Simulation summary

PET-OMAD-S (machine-learned potential) run on beta-cristobalite AlPO4 in F-43m finished: unit cell volume = 426.9 Å³, number of atoms in the cell = 24
GGA-PBEsol run on CuGa in P3m1, trigonal finished: cell volume V (Z = 2) = 55.36 Å³
DFT-LDA run on AlGa2P2As in I-4m2, tetragonal finished: unit cell volume (Z = 2) = 247.3 Å³
HSE run on rocksalt tin selenide finished: unit cell volume (8 atoms) = 216.2 Å³, volume per atom = 27.03 Å³